{"formula": "BaSi2O5", "sg": "Pnma", "xc": "an estimate of Ce³⁺'s light (r2SCAN+U ΔSCF and a learned potential's force constants, scaled to measurement)", "estimated energy of Ce³⁺'s 5d-4f emission [eV]": 3.89}
{"formula": "Ba2Si5N8", "sg": "Pmn2_1", "xc": "an estimate of Ce³⁺'s light (r2SCAN+U ΔSCF and a learned potential's force constants, scaled to measurement)", "estimated energy of Ce³⁺'s 5d-4f emission [eV]": 2.62}
{"formula": "LiYH4", "sg": "I41/a", "xc": "an estimate of Ce³⁺'s light (r2SCAN+U ΔSCF and a learned potential's force constants, scaled to measurement)", "remark": "in a strongly distorted host", "estimated energy of Ce³⁺'s 5d-4f emission [eV]": 1.94}
{"formula": "Rb2GdLuO4", "sg": "P2/m", "xc": "an estimate of Ce³⁺'s light (r2SCAN+U ΔSCF and a learned potential's force constants, scaled to measurement)", "estimated energy of Ce³⁺'s 5d-4f emission [eV]": 1.91}